DFT results

## TaFe$_{4}$Zn in F$\bar{4}$3m, cubic
r2SCAN meta-GGA results
volume: 13 Å³ per atom

## NaCa2OsO6 in P21/c
r2SCAN meta-GGA results
volume: 12 Å³ per atom

## Ca2CdO3 in C2/c
SevenNet-l3i5 (machine-learned potential) results
volume: 14 Å³ per atom

## ordered CsZnAs$_{0.5}$P$_{0.5}$ in P$\bar{3}$m1, trigonal, 2 + 2 superlattice
DFT (PBEsol) results
volume: 29 Å³ per atom